| formula | symmetry | method | result |
|---|---|---|---|
| Hf3VIr12 | P4/mmm | r²SCAN | ΔHf -0.8 eV per atom |
| HfNiRhPd | Pmmm | r²SCAN | absolute local spin moment on Ni including SOC 0.50 μB; absolute local spin moment on Rh including SOC 0.20 μB; total spin moment (SOC included) 0.61 μB per formula unit |
| MgCdZn4O6 | Cmmm | MACE-MPA-0 (machine-learned potential) | ΔHf -1.6 eV per atom |
| ZrSn2Se4Te2 | P3m1 | HSE06+D3(BJ) | cell volume per atom 26 A^3/atom |